Task: estimate the r²SCAN result for MgMn3Pt12 in P4/mmm.
Answer: N(E_F) 0.75 per eV per atom

Q: What does r²SCAN give for CrIrPt2 in P4/mmm?
A: The N(E_F) is 1.06 per eV per atom.

Task: estimate the r²SCAN result for Mg3RhAg2 in P4/mmm.
Answer: N(E_F) 0.28 per eV per atom

Task: estimate the r²SCAN result for VWMo2 in P4/mmm.
Answer: N(E_F) 0.42 per eV per atom